Computed values

optB86b-vdW gives orthorhombic Bi2Sn3Se6 (Cmcm, orthorhombic) a ρ of 6.65 g/cm3 and a signed distance to the hull of all other phases (positive above) of 19 meV per atom. As measured, Bi2Sn3Se6 (cubic, Fm-3m) has a density of 6.5578 g/cm³ (calculated from X-ray cell).
r2SCAN+rVV10 predicts that amorphous Hf0.63Ta0.16La0.14Sc0.07O1.975 (remark: a learned potential made the glass) has a mass density of 8.499 g/cm3, a tensile modulus of 123.425 GPa, an average coordination number of the cations of 6.480, a bond length (mean) of 2.166 Å and a formation energy of -3.628 eV per atom.
r²SCAN predicts that hexagonal HfTi2Ni9 (P6_3/mmc, hexagonal) has a ρ of 9.42 g/cm3, a signed distance to the hull of all other phases (positive above) of 17 meV per atom, an E_coh of 5.26 eV per atom and a total DOS at the Fermi energy of 0.26 per eV per atom.
r2SCAN+rVV10 gives orthorhombic MgZn2Be2Te5 (P222_1, orthorhombic) a ρ of 5.06 g/cm3, a signed distance to the hull of all other phases (positive above) of 22 meV per atom and an E_coh of 3.13 eV per atom.
r²SCAN gives amorphous B19Fe71P10 (remark: a learned potential made the glass) a mass density of 7.03 g/cm3.
r2SCAN+rVV10 predicts that orthorhombic ZrGe2O6 (Pbcn, orthorhombic) has a ρ of 6.22 g/cm3, a signed distance to the hull of all other phases (positive above) of 32 meV per atom and an E_coh of 5.99 eV per atom.
r2SCAN+rVV10 gives tetragonal KTl3F4 (P4/nmm, tetragonal) a ρ of 7.44 g/cm3, a signed distance to the hull of all other phases (positive above) of 28 meV per atom and an E_coh of 3.57 eV per atom.
r²SCAN predicts that amorphous Co81B10P9 (remark: a learned potential made the glass) has a mass density of 8.27 g/cm3.
r2SCAN+U predicts that cubic Cs3Fe3Ru4O16 (P-43m, cubic) has a ρ of 3.94 g/cm3 and a signed distance to the hull of all other phases (positive above) of 20 meV per atom.
r2SCAN+rVV10 gives amorphous Si0.72Ba0.28O1.72 (remark: a learned potential made the glass) a mass density of 3.47 g/cm3.
r2SCAN+rVV10 gives monoclinic K2AsS3 (C2/m, monoclinic) a ρ of 2.31 g/cm3, a signed distance to the hull of all other phases (positive above) of 34 meV per atom and an E_coh of 3.28 eV per atom.
r2SCAN+rVV10 gives monoclinic Rh2OS2 (P2/c, monoclinic) a ρ of 6.96 g/cm3, a signed distance to the hull of all other phases (positive above) of 118 meV per atom and an E_coh of 4.77 eV per atom.
GGA-PBEsol gives rhombohedral Po2Te3 (R-3m, rhombohedral) a ρ of 8.07 g/cm3, a signed distance to the hull of all other phases (positive above) of 8 meV per atom and a total DOS at the Fermi energy of 0.56 per eV per atom.
r²SCAN gives KTiCd5 (P-1) a ρ of 5.79 g/cm3, a signed distance to the hull of all other phases (positive above) of 73 meV per atom, an E_coh of 1.59 eV per atom and a total DOS at the Fermi energy of 0.48 per eV per atom.
r²SCAN gives hexagonal Mg7Ga (P-6m2, hexagonal) a ρ of 2.33 g/cm3, a signed distance to the hull of all other phases (positive above) of 37 meV per atom, an E_coh of 1.88 eV per atom and a total DOS at the Fermi energy of 0.35 per eV per atom.
r²SCAN predicts that trigonal NbVCr2Al2 (P-3m1, trigonal) has a ρ of 5.58 g/cm3, an E_coh of 4.37 eV per atom and a total DOS at the Fermi energy of 0.541 per eV per atom.
r2SCAN+rVV10 predicts that triclinic Li2Pt2Sn (P-1, triclinic) has a ρ of 11.47 g/cm3, a signed distance to the hull of all other phases (positive above) of 35 meV per atom, an E_coh of 4.41 eV per atom and a total DOS at the Fermi energy of 0.24 per eV per atom.
r²SCAN gives orthorhombic WIn2PO8 (Cmmm, orthorhombic) a ρ of 7.229 g/cm3, a mean nearest-neighbor separation of 1.835 Å, a unit-cell parameter a of 6.491 Å, a b-axis lattice constant of 6.693 Å, a lattice parameter c of 6.054 Å and a mean distance between the phosphorus site and the 6 closest atoms of 1.750 Å.
r2SCAN+rVV10 predicts that triclinic MoSe3 (P-1, triclinic) has a ρ of 6.55 g/cm3, a signed distance to the hull of all other phases (positive above) of 230 meV per atom and an E_coh of 3.86 eV per atom.
r2SCAN+rVV10 gives monoclinic ordered Ba0.5Sr0.5O2 (C2/m, monoclinic) a ρ of 5.27 g/cm3, a signed distance to the hull of all other phases (positive above) of 34 meV per atom and an E_coh of 4.70 eV per atom.
r²SCAN gives GeNb(PO4)3 (R3c) a ρ of 3.33 g/cm3.
a learned potential predicts that amorphous As38Se51Si11 has a mass density of 3.872 g/cm3, an atomic density (N) of 32.459 atoms/nm³ and an average number of nearest neighbors per atom of 2.609.
r2SCAN+rVV10 predicts that monoclinic Na2UO4 (P2/m, monoclinic) has a ρ of 5.51 g/cm3 and an E_coh of 5.61 eV per atom. Experimentally, Na2UO4 (phase not stated) has a density of 5.51 g/cm³.
LDA gives Zr5N6 (C2/m) a ρ of 6.59 g/cm3, a signed distance to the hull of all other phases (positive above) of 23 meV per atom and a total DOS at the Fermi energy of 0.24 per eV per atom.